{"formula": "MnPt6Sb", "sg": "P4/mmm", "xc": "r2SCAN", "modulus of rigidity (G) [GPa]": 66.0, "elastic modulus [GPa]": 180, "ν": 0.36, "mass density [g/cm^3]": 17.7, "hydrostatic bulk modulus [GPa]": 218, "universal anisotropic index": 0.13}
{"formula": "Cr2MnFeN", "sg": "P4/mmm", "xc": "r2SCAN", "modulus of rigidity (G) [GPa]": 108, "elastic modulus [GPa]": 257, "ν": 0.19, "mass density [g/cm^3]": 6.56, "hydrostatic bulk modulus [GPa]": 138, "universal anisotropic index": 0.12}
{"formula": "CaLa2Ni3Pt6", "sg": "R-3m", "xc": "r2SCAN", "modulus of rigidity (G) [GPa]": 58.2, "elastic modulus [GPa]": 155, "ν": 0.33, "mass density [g/cm^3]": 12.9, "hydrostatic bulk modulus [GPa]": 153, "universal anisotropic index": 0.23}
{"formula": "Pd6PtSi", "sg": "R-3", "xc": "r2SCAN", "modulus of rigidity (G) [GPa]": 33.1, "elastic modulus [GPa]": 93.2, "ν": 0.41, "mass density [g/cm^3]": 11.8, "hydrostatic bulk modulus [GPa]": 172, "universal anisotropic index": 0.98}
{"formula": "Mg2MnSbO6", "sg": "P1", "xc": "r2SCAN+U", "modulus of rigidity (G) [GPa]": 90.6, "elastic modulus [GPa]": 230, "ν": 0.27, "mass density [g/cm^3]": 5.03, "hydrostatic bulk modulus [GPa]": 165, "universal anisotropic index": 0.17}
{"formula": "Ca3Au2In", "sg": "P4/mmm", "xc": "r2SCAN", "modulus of rigidity (G) [GPa]": 25.2, "elastic modulus [GPa]": 64.6, "ν": 0.28, "mass density [g/cm^3]": 6.95, "hydrostatic bulk modulus [GPa]": 48.6, "universal anisotropic index": 0.34}
{"formula": "Mn2Ru4GaGe", "sg": "R-3m", "xc": "r2SCAN", "modulus of rigidity (G) [GPa]": 131, "elastic modulus [GPa]": 331, "ν": 0.26, "mass density [g/cm^3]": 10.3, "hydrostatic bulk modulus [GPa]": 231, "universal anisotropic index": 0.23}
{"formula": "C3H10CdNO7P", "sg": "Cc", "xc": "r2SCAN+rVV10", "modulus of rigidity (G) [GPa]": 15.4, "elastic modulus [GPa]": 40.5, "ν": 0.32, "mass density [g/cm^3]": 2.64, "hydrostatic bulk modulus [GPa]": 35.7, "universal anisotropic index": 1.5}
{"formula": "La8AsTe4S3", "sg": "R-3m", "xc": "r2SCAN+rVV10", "modulus of rigidity (G) [GPa]": 37.2, "elastic modulus [GPa]": 94.6, "ν": 0.27, "mass density [g/cm^3]": 6.23, "hydrostatic bulk modulus [GPa]": 69.2, "universal anisotropic index": 2.0}
{"formula": "ordered Sr0.5Ca1.5CuO3", "sg": "Cm", "xc": "r2SCAN", "modulus of rigidity (G) [GPa]": 67.2, "elastic modulus [GPa]": 170, "ν": 0.26, "mass density [g/cm^3]": 4.61, "hydrostatic bulk modulus [GPa]": 116, "universal anisotropic index": 0.71}
{"formula": "La4IrTe2Se", "sg": "P2/m", "xc": "r2SCAN+rVV10", "modulus of rigidity (G) [GPa]": 28.2, "elastic modulus [GPa]": 73.6, "ν": 0.30, "mass density [g/cm^3]": 7.26, "hydrostatic bulk modulus [GPa]": 62.3, "universal anisotropic index": 0.63}
{"formula": "V2SiO4", "sg": "Fd-3m", "xc": "r2SCAN+U", "modulus of rigidity (G) [GPa]": 109, "elastic modulus [GPa]": 278, "ν": 0.27, "mass density [g/cm^3]": 4.61, "hydrostatic bulk modulus [GPa]": 204, "universal anisotropic index": 0.15}
{"formula": "BaGa(BO3)F2", "sg": "P63/m", "xc": "r2SCAN", "modulus of rigidity (G) [GPa]": 43.0, "elastic modulus [GPa]": 109, "ν": 0.27, "mass density [g/cm^3]": 5.08, "hydrostatic bulk modulus [GPa]": 72.3, "universal anisotropic index": 0.31}
{"formula": "YSc2N3", "sg": "P-3m1", "xc": "r2SCAN+rVV10", "modulus of rigidity (G) [GPa]": 150, "elastic modulus [GPa]": 360}
{"formula": "Ba2RhP", "sg": "R3m", "xc": "r2SCAN+rVV10", "modulus of rigidity (G) [GPa]": 5.9, "elastic modulus [GPa]": 16.3, "ν": 0.38, "mass density [g/cm^3]": 4.94, "hydrostatic bulk modulus [GPa]": 19.8, "universal anisotropic index": 18}
{"formula": "W(PO4)2", "sg": "P-3m1", "xc": "r2SCAN+rVV10", "modulus of rigidity (G) [GPa]": 67.3, "elastic modulus [GPa]": 161, "ν": 0.20, "mass density [g/cm^3]": 4.80, "hydrostatic bulk modulus [GPa]": 64.6, "universal anisotropic index": 2.2}
{"formula": "Mn3Fe", "sg": "Pmmm", "xc": "r2SCAN", "modulus of rigidity (G) [GPa]": 55, "elastic modulus [GPa]": 135}
{"formula": "Zn2In2S5", "sg": "R3m", "xc": "r2SCAN+rVV10", "modulus of rigidity (G) [GPa]": 24.1, "elastic modulus [GPa]": 64.2, "ν": 0.33, "mass density [g/cm^3]": 4.41, "hydrostatic bulk modulus [GPa]": 62.5, "universal anisotropic index": 0.41}
{"formula": "Cu3Au-type HfRh3", "xc": "r2SCAN", "modulus of rigidity (G) [GPa]": 126, "elastic modulus [GPa]": 321}
{"formula": "wulfenite (PbMoO4)", "sg": "I41/a", "xc": "r2SCAN", "modulus of rigidity (G) [GPa]": 26, "elastic modulus [GPa]": 70, "experiment": "shear modulus 25 GPa (wulfenite, single crystal, 298 K, isotropic average), Young's modulus 66 GPa"}
{"formula": "Pd4Cu3Bi", "sg": "P4/mmm", "xc": "r2SCAN", "modulus of rigidity (G) [GPa]": 41.9, "elastic modulus [GPa]": 115, "ν": 0.37, "mass density [g/cm^3]": 11.5, "hydrostatic bulk modulus [GPa]": 150, "universal anisotropic index": 1.1}
{"formula": "Ca8Rh2Ag", "sg": "Cm", "xc": "r2SCAN", "modulus of rigidity (G) [GPa]": 10.0, "elastic modulus [GPa]": 26.9, "ν": 0.34, "mass density [g/cm^3]": 3.16, "hydrostatic bulk modulus [GPa]": 26.9, "universal anisotropic index": 2.6}
{"formula": "LiBC4N4", "sg": "P-43m", "xc": "r2SCAN", "modulus of rigidity (G) [GPa]": 5.6, "elastic modulus [GPa]": 15.8, "ν": 0.41, "mass density [g/cm^3]": 1.22, "hydrostatic bulk modulus [GPa]": 30.0, "universal anisotropic index": 1.6, "experiment": "density 1.228 g/cm³ (cubic, calculated from X-ray cell)"}
{"formula": "CaW15Rh48", "sg": "Fmm2", "xc": "r2SCAN", "modulus of rigidity (G) [GPa]": 145, "elastic modulus [GPa]": 375}